DFT results

Within HSE06, MgCu3B in Pm-3m (remark: doubtful: it includes the strain energy of another functional's geometry) is found to have a ΔH$_{f}$ of 0.08 eV per atom.